Calculated properties

| Compound | Space group | Case | Method | Result |
|---|---|---|---|---|
| trigonal LaYTeO6 | P-31c | - | r2SCAN | average volume per atom 14.9 Å³/atom |
| rhombohedral ScCu4Si2 | R-3m | - | r2SCAN | reflectance at 450 nm 38 %; reflectance at 550 nm 34 %; reflectance at 633 nm 60 %; reflectance at 650 nm 63 % |
| orthorhombic Ti6Co5Ir | Immm | - | r2SCAN | magnetic moment per atom 0.45 μB per atom |
| orthorhombic LaMg2CrN4 | Pmn21 | - | r2SCAN | 5d-projected electron count per La site in the occupied bands 1.5; centroid of the occupied La 5d PDOS (E_VBM = 0) -3.89 eV; 4f-projected electron count per La site in the occupied bands 0.2; centroid of the occupied La 4f PDOS (E_VBM = 0) -3.02 eV; 3d-projected electron count per Cr site in the occupied bands 4.2; centroid of the occupied Cr 3d PDOS (E_VBM = 0) -4.18 eV |
| Na2NiCoF6 | P21/c | - | r2SCAN+U | hole effective density of states (Nv) at 300 K 7.5e+20 cm^-3; energy offset ΔE to the next same-spin valence band 0.00 eV; absolute energy difference between the majority- and minority-spin VBMs 0.81 eV |
| Ac5Ta2O12 | C2/m | - | HSE06 | largest sphere-integrated Ta moment magnitude 0.17 Bohr magnetons |
| orthorhombic BaCuF4 | Cmc21 | - | r2SCAN | P_s 3.1 μC/cm2; barrier height for polarisation switching, upper bound 2.6 meV/atom; upper bound to the double-well depth of the polar distortion 2.6 meV/atom; upper limit of the intrinsic coercive field 15.1 MV/cm; energy of the nonpolar reference structure relative to the polar phase 2.6 meV/atom |
| BiScTe3 | R3m | start: r²SCAN | G₀W₀@r2SCAN | smallest vertical quasi-particle gap at the G₀W₀ level with an r²SCAN reference 1.46 eV; energy of the minimum direct gap above E_g in r²SCAN-based G₀W₀ 0.00 eV |